Computed values

| Compound | Symmetry | Case | Theory | Atomic volume [A^3/atom] |
|---|---|---|---|---|
| Fr5CuO2Po | P4/mmm | ε_[110] = +1%, uniaxial | r²SCAN+rVV10 | 39.7 |